At the r2SCAN level, 10^19 cm⁻³ Al-doped 4H-SiC from growth at 2000 °C and anion share 1 shows a base-10 logarithm of the hole concentration per cm³ of 18.25, a log₁₀ of the concentration of compensating charges in cm⁻³ of 13.21, a log₁₀ of the solubility C_sol in cm⁻³ of 20.47 and a dopant chemical potential relative to saturation of -1.26 eV.